DFT results

Q: What does r2SCAN+rVV10 give for monoclinic Rb3YSb2Se6 (space group C2/m, monoclinic)?
A: The number of electrons in occupied 4p states per Se atom is 4.8 and the barycentre of the filled part of the Se 4p band referenced to the valence band edge E_v is -2.02 eV.